Formula & Space group & Method & Result \\
\hline
monoclinic LiNa2As3S6 & P2/m, monoclinic & PBEsol & volume of the conventional unit cell (Z = 1) 216.0 Å³; volume per atom 18.00 Å³ \\
K2MnFeC6N6 & Fm-3m & SevenNet-0 (machine-learned potential) & volume of the conventional unit cell 1006 Å³; number of formula units Z 4 \\